Computed values

* NiHg [#221]: DFT-PBEsol cell volume 29.74 Å³, number of formula units Z 1, volume per atom 14.87 Å³
* Sr2SSe [#166]: DFT (LDA) unit-cell volume (hexagonal axes) 329.9 Å³, number of atoms in the cell 12
* BaAg2CuF6 [#14]: r2SCAN+U volume of the conventional unit cell 311.0 Å³, number of formula units Z 2
* Cs4NiPtAs4 [Amm2]: DFT (r2SCAN) volume of the unit cell 1336 Å³, number of formula units Z 4, volume per atom 33.40 Å³
* Ca4P2O [#139]: DFT (r2SCAN) unit-cell volume (14 atoms) 304.6 Å³
* Si3Ge7 [R3m]: DFT (LDA) unit cell volume (hexagonal axes, 30 atoms) 632.7 Å³, volume per atom 21.09 Å³
* MnPdGe [P-62m]: DFT-PBEsol conventional cell volume (9 atoms) 128.3 Å³, volume per atom 14.26 Å³
* gallium monophosphide (GaP): PET-OMat-S (machine-learned potential) unit cell volume 167.0 Å³, number of formula units Z 4
* HgCd3O4 [#221]: DFT (r2SCAN) unit cell volume 107.0 Å³, number of formula units Z 1
* K3Na3CaI8 [#166]: r2SCAN+rVV10 volume of the conventional unit cell (hexagonal axes) 1776 Å³, number of formula units Z 3, volume per atom 39.46 Å³
* CoPd2Si6 [P-3m1]: DFT-PBEsol unit cell volume 130.9 Å³, number of atoms in the cell 9
* tetragonal yttrium orthoniobate [#88]: DFT-PBE cell volume V 303.6 Å³, number of atoms in the cell 24
* Ti3Ta3Si4 [#38]: PET-OMAD-S (machine-learned potential) cell volume 301.3 Å³, number of formula units Z 2
* Zr6NbRh5 [Immm]: PET-OMat-S (machine-learned potential) unit cell volume 435.7 Å³, number of formula units Z 2, volume per atom 18.15 Å³
* BaAg2GaS4 [#23]: DFT (r2SCAN) unit cell volume (Z = 2) 367.8 Å³
* Rb2ZnSnTe4 [#121]: PET-OMAD-S (machine-learned potential) unit cell volume (16 atoms) 542.2 Å³
* LiDy3C [#221]: r2SCAN+rVV10 unit cell volume (Z = 1) 121.2 Å³, volume per atom 24.23 Å³
* In2PbBr2I2 [#12]: r2SCANh unit cell volume 548.5 Å³, number of atoms in the cell 14
* La4Ni3PtBi4 [#215]: HISS+SOC unit-cell volume (12 atoms) 306.4 Å³, volume per atom 25.53 Å³
* Mn2Ga3 [P-3m1]: DFT-PBEsol unit-cell volume 71.46 Å³, number of formula units Z 1, volume per atom 14.29 Å³
* Ti6HfSiC4 [#187]: r2SCAN+rVV10+SOC unit cell volume 152.7 Å³, number of atoms in the cell 12
* SrPd2P2 [#139]: DFT (r2SCAN) conventional cell volume (Z = 2) 176.4 Å³, volume per atom 17.64 Å³
* chalcopyrite copper gallium ditelluride: DFT-PBE unit cell volume (16 atoms) 464.4 Å³
* lithium caesium sulphate (CsLiSO4) [#62]: DFT (r2SCAN) volume of the unit cell (Z = 4) 451.9 Å³
* CaAgAs [I4/mmm]: PET-OMAD-S (machine-learned potential) cell volume 255.7 Å³, number of formula units Z 4
* YPSe [#62]: DFT (r2SCAN) volume of the conventional unit cell 520.8 Å³, number of atoms in the cell 24
* AgCuHgSnSe4 [#5]: DFT-PBEsol unit cell volume 412.1 Å³, number of atoms in the cell 16, volume per atom 25.76 Å³
* CuAu-ordered GaAlAs2 [P-4m2]: DFT (LDA) volume of the unit cell 89.08 Å³, number of atoms in the cell 4, volume per atom 22.27 Å³
* TiNbO4 [#65]: SevenNet-0 (machine-learned potential) volume of the unit cell 137.8 Å³, number of formula units Z 2
* Ru2VIn [#123]: DFT (r2SCAN) unit cell volume 59.52 Å³, number of atoms in the cell 4
* Na2SnCSiO7 [#11]: DFT-PBEsol volume of the conventional unit cell (Z = 2) 320.0 Å³
* W2Si3 [#12]: PET-OMAD-S (machine-learned potential) cell volume 301.0 Å³, number of atoms in the cell 20